With r2SCAN+rVV10 shifted to the HSE06 gap, we obtain for C$_{12}$H$_{10}$CdCl$_{2}$N$_{6}$S$_{2}$ (P2/c) a refractive index in the long-wavelength limit of 2.03, an ion-clamped dielectric constant of 4.11, a 589 nm refractive index of 1.69, a static electronic birefringence of 0.528, a birefringence at 589 nm of 1.019 and an optical absorption edge at 1 μm⁻¹ (direct transitions only) of 1.44 eV.

With r2SCAN+rVV10 shifted to the HSE06 gap, we obtain for RbTbCdTe$_{3}$ (Cmcm) a refractive index in the long-wavelength limit of 2.57, an ion-clamped dielectric constant of 6.58, a 589 nm refractive index of 2.86, a static electronic birefringence of 0.150, a birefringence at 589 nm of 0.264 and an optical absorption edge at 1 μm⁻¹ (direct transitions only) of 2.35 eV.

Calculations on Na2FeTcF8 (Cmmm) with r2SCAN+U shifted to the HSE06 gap yield a refractive index in the long-wavelength limit of 1.53, an ion-clamped dielectric constant of 2.34, a 589 nm refractive index of 1.55, a static electronic birefringence of 0.081, a birefringence at 589 nm of 0.104 and an optical absorption edge at 1 μm⁻¹ (direct transitions only) of 3.58 eV.

With r2SCAN+rVV10 shifted to the HSE06 gap, we obtain for C8H8OS (P21/c) a refractive index in the long-wavelength limit of 2.01, an ion-clamped dielectric constant of 4.05, a 589 nm refractive index of 2.23, a static electronic birefringence of 0.511, a birefringence at 589 nm of 0.714 and a V-number of 3.6.

With r2SCAN shifted to the HSE06 gap, we obtain for LiIrF$_{6}$ (R$\bar{3}$) a refractive index in the long-wavelength limit of 1.76, an ion-clamped dielectric constant of 3.09, a 589 nm refractive index of 1.55, a static electronic birefringence of 0.055, a birefringence at 589 nm of 0.486 and an optical absorption edge at 1 μm⁻¹ (direct transitions only) of 1.93 eV.

With r2SCAN shifted to the HSE06 gap, we obtain for CuMg$_{2}$Ta$_{2}$O$_{8}$ (C2/c) a refractive index in the long-wavelength limit of 1.93, an ion-clamped dielectric constant of 3.72, a 589 nm refractive index of 1.96, a static electronic birefringence of 0.076, a birefringence at 589 nm of 0.082 and a V-number of 42.

With r2SCAN+rVV10 shifted to the HSE06 gap, we obtain for Rb$_{2}$HfBrCl$_{5}$ (I4mm) a refractive index in the long-wavelength limit of 1.78, an ion-clamped dielectric constant of 3.17, a 589 nm refractive index of 1.81, a static electronic birefringence of 0.017, a birefringence at 589 nm of 0.021 and a V-number of 31.

Calculations on BaGaSbO$_{5}$ (C2/c) with r2SCAN shifted to the HSE06 gap yield a refractive index in the long-wavelength limit of 1.86, an ion-clamped dielectric constant of 3.46, a 589 nm refractive index of 1.89, a static electronic birefringence of 0.046, a birefringence at 589 nm of 0.048 and a V-number of 36.

Calculations on C$_{16}$H$_{40}$CuN$_{14}$ (I4/m) with r2SCAN+rVV10 shifted to the HSE06 gap yield a refractive index in the long-wavelength limit of 1.67, an ion-clamped dielectric constant of 2.79, a 589 nm refractive index of 1.71, a static electronic birefringence of 0.246, a birefringence at 589 nm of 0.291 and a V-number of 19.

Calculations on FrUCl$_{6}$ (R$\bar{3}$m) with r2SCAN+U shifted to the HSE06 gap yield a refractive index in the long-wavelength limit of 1.76, an ion-clamped dielectric constant of 3.11, a 589 nm refractive index of 1.81, a static electronic birefringence of 0.017, a birefringence at 589 nm of 0.018 and a V-number of 21.

With r2SCAN shifted to the HSE06 gap, we obtain for Na$_{2}$ZnPd$_{2}$O$_{6}$ (C2/m) a refractive index in the long-wavelength limit of 2.34, an ion-clamped dielectric constant of 5.48, a 589 nm refractive index of 2.49, a static electronic birefringence of 0.359, a birefringence at 589 nm of 0.438 and a V-number of 11.

Calculations on Na3Dy2YTe6 (C2/m) with r2SCAN+rVV10 shifted to the HSE06 gap yield a refractive index in the long-wavelength limit of 2.61, an ion-clamped dielectric constant of 6.80, a 589 nm refractive index of 2.93, a static electronic birefringence of 0.168, a birefringence at 589 nm of 0.301 and an optical absorption edge at 1 μm⁻¹ (direct transitions only) of 2.88 eV.

Calculations on NaBa2IO6 (Fm-3m) with r2SCAN shifted to the HSE06 gap yield a refractive index in the long-wavelength limit of 1.84, an ion-clamped dielectric constant of 3.39, a 589 nm refractive index of 1.87, a V-number of 49, an optical absorption edge at 1 μm⁻¹ (direct transitions only) of 5.22 eV and a calculated absorption edge offset above E$_{g}$ of 0.83 eV.

Calculations on CmPoBr (P4/nmm) with r2SCAN+rVV10 shifted to the HSE06 gap yield a refractive index in the long-wavelength limit of 3.20, an ion-clamped dielectric constant of 10.2, a 589 nm refractive index of 3.82, a static electronic birefringence of 0.190, a birefringence at 589 nm of 0.378 and an optical absorption edge at 1 μm⁻¹ (direct transitions only) of 1.06 eV.

Calculations on ZnGa$_{2}$Cl$_{6}$ (C2/c) with r2SCAN+rVV10 shifted to the HSE06 gap yield a refractive index in the long-wavelength limit of 1.82, an ion-clamped dielectric constant of 3.32, a 589 nm refractive index of 1.86, a static electronic birefringence of 0.046, a birefringence at 589 nm of 0.053 and a V-number of 28.

With r2SCAN+U shifted to the HSE06 gap, we obtain for MgNiO$_{3}$ (R$\bar{3}$) a refractive index in the long-wavelength limit of 2.59, an ion-clamped dielectric constant of 6.70, a 589 nm refractive index of 2.86, a static electronic birefringence of 0.165, a birefringence at 589 nm of 0.224 and a V-number of 6.8.